{"compound": "Pmc21 AlInN2(010) [wurtzite (10-10)] on F-43m GaP(100), fit 2", "method": "r2SCAN+rVV10 with HSE06 band edges", "valence offset (film less substrate) [eV]": -0.994, "conduction offset (film less substrate) [eV]": -0.692}
{"compound": "film of tetragonal AlInP2(112) [zincblende (110)] on cubic AlAs(110)", "method": "r2SCAN+rVV10 with HSE06 band edges", "valence offset (film less substrate) [eV]": -0.0917, "conduction offset (film less substrate) [eV]": 0.115}
{"compound": "film of trigonal GaPO4(10-10) on tetragonal CdAs2(110)", "method": "r2SCAN+rVV10 with HSE06 band edges", "valence offset (film less substrate) [eV]": -4.63, "conduction offset (film less substrate) [eV]": 1.17}
{"compound": "film of trigonal La2O3(01-11) on rhombohedral ZnSnF6(01-12)", "method": "r2SCAN+rVV10 with HSE06 band edges", "valence offset (film less substrate) [eV]": 3.72, "conduction offset (film less substrate) [eV]": 2.67}